Calculated properties

La6As5Se (C2/m) by GGA-PBEsol → unit cell volume 679.7 Å³, number of formula units Z 2, volume per atom 28.32 Å³
Sr₂AlBiO₆ (I4/m, No. 87) by SevenNet-0 (machine-learned potential) → unit cell volume (20 atoms) 261.3 Å³
Ni₃Pd₃In₂Sn₄ (Imm2, No. 44) by PET-OMat-S (machine-learned potential) → conventional cell volume 463.6 Å³, number of atoms in the cell 24
Se (Pm3̄m, No. 221) by SevenNet-l3i5 (machine-learned potential) → volume of the conventional unit cell 22.61 Å³, number of atoms in the cell 1
DyRuSi₂ (Immm, No. 71) by r²SCAN → cell volume 562.6 Å³, number of formula units Z 8
CsAu (Pm3̄m, No. 221) by GGA-PBEsol → volume of the conventional unit cell 72.66 Å³, number of atoms in the cell 2, volume per atom 36.33 Å³
La₂FeCoGe₄ (Pm, No. 6) by GGA-PBEsol → conventional cell volume 150.9 Å³, number of formula units Z 1
ordered Sr₀.₂₅Ca₀.₇₅O (R3̄m, No. 166) by rigid-ion Morse (force field) → volume of the unit cell (hexagonal axes, 24 atoms) 345.0 Å³, volume per atom 14.38 Å³